Simulation summary

* rhombohedral ordered Mg0.75Cd0.25Se (R-3m): MACE-MPA-0 (machine-learned potential) unit cell volume (hexagonal axes) 518.1 Å³, number of atoms in the cell 24
* orthorhombic C4N4Te (P212121): DFT-r2SCAN unit cell volume (Z = 4) 644.4 Å³
* orthorhombic MgSrC4 (Cmmm): DFT-r2SCAN unit cell volume 204.5 Å³, number of atoms in the cell 12, volume per atom 17.04 Å³
* La5Pd6In11 (Cmmm): DFT-r2SCAN unit cell volume 1038 Å³, number of formula units Z 2
* orthorhombic MgBaH4 (Cmcm): DFT-r2SCAN unit cell volume 324.0 Å³, number of atoms in the cell 24
* LaYPd6 (Fm-3m): DFT-PBEsol unit cell volume (32 atoms) 552.6 Å³
* tetragonal AgNiRhMo (P4mm): DFT-PBEsol unit cell volume 55.40 Å³, number of formula units Z 1, volume per atom 13.85 Å³
* tetragonal V2ZrCaO8 (I-4m2): r²SCAN+rVV10 unit cell volume 299.3 Å³, number of formula units Z 2
* monoclinic Co2Y2Mg3 (P2/m): DFT-PBEsol unit cell volume (Z = 1) 146.9 Å³, volume per atom 20.99 Å³
* trigonal NiZn2O3 (P-3m1): DFT-r2SCAN unit cell volume 57.00 Å³, number of atoms in the cell 6, volume per atom 9.499 Å³
* monoclinic MnBi5GdGe5Te15 (Cm): r²SCAN+rVV10 unit cell volume 1687 Å³, number of atoms in the cell 54
* trigonal MoW2Te4Se2 (P3m1): r²SCAN+rVV10 unit cell volume (Z = 1) 221.6 Å³